DFT (r2SCAN) gives InAgBaGe₂ (I-4m2, no. 119) an absolute value of the nuclear quadrupole coupling constant of germanium of 39.6 MHz and a highest pure quadrupole resonance frequency of germanium of 6.47 MHz.
DFT (r2SCAN) predicts that Al₄Sc₃La (Pmma, no. 51) has a L* (CIELAB colour) of 79, a CIELAB a* (+ red, − green) of 1, a CIELAB yellow-blue coordinate b* of -1 and a C* value in CIELAB color space of 2.
DFT (r2SCAN) predicts that Ru₂LaAs₂ (I4/mmm, no. 139) has a free-carrier plasma energy without interband screening of 4.18 eV, a lowest principal unscreened plasma frequency of 3.46 eV, a lowest plasmon energy of 15.55 eV, an absorptance averaged over the solar spectrum in the opaque limit of 50 %, a visible transmittance T_vis at a film thickness of 10 nm of 23 % and an energy width ΔE of the hyperbolic window of 0.00 eV.
r2SCAN+U+rVV10 shifted to the HSE06 gap gives CrCs₂I₂Cl₂ (Cmce, no. 64) a refractive index at 589 nm for light polarized along a of 1.88, a refractive index along the b axis at 589 nm of 1.85 and a refractive index along the c axis at 589 nm of 1.85.